DFT results

[DFT (r2SCAN)] AgGa₂Mg (P4/mmm, tetragonal): bulk modulus = 70 GPa
[r²SCAN+U+rVV10] Ti2SnO6 (P42/mnm): bulk modulus = 231 GPa
[DFT (r2SCAN)] MoOsTa₂ (Fm3̄m, cubic): bulk modulus = 279 GPa
[DFT (r2SCAN)] Ca2MgNi16 (R3m): bulk modulus = 146 GPa
[DFT (r2SCAN)] Ba₂O₆UZn (Fm3̄m, cubic): bulk modulus = 122 GPa
[DFT (r2SCAN)] Na₄O₅U (I4/m, tetragonal): bulk modulus = 58 GPa
[r²SCAN+rVV10] La8IrPt3Te4 (R-3m): bulk modulus = 65 GPa
[MACE-MPA-0 (machine-learned potential)] AgAl₄Cu (P4/mmm, tetragonal): bulk modulus = 88 GPa
[DFT (r2SCAN)] Co₂Ge₂MgSr (P3̄m1, trigonal): bulk modulus = 69 GPa
[DFT (r2SCAN)] AlLaPtSi₂ (I4mm, tetragonal): bulk modulus = 115 GPa
[DFT (r2SCAN)] MoV₅W₂ (I4/mmm, tetragonal): bulk modulus = 216 GPa
[DFT (r2SCAN)] Rh₂Ta (Cmmm, orthorhombic): bulk modulus = 272 GPa
[r²SCAN+rVV10] Bi₂Sc₃Se (C2/m, monoclinic): bulk modulus = 72 GPa
[PET-MAD-S 1.6 (machine-learned potential)] Al₂LaLiPt₂ (P3̄m1, trigonal): bulk modulus = 82 GPa
[DFT (r2SCAN)] BaPt₂Zn₃ (Cmcm, orthorhombic): bulk modulus = 91 GPa
[r²SCAN+rVV10] GeS₂Se₂Zr (P3̄m1, trigonal): bulk modulus = 37 GPa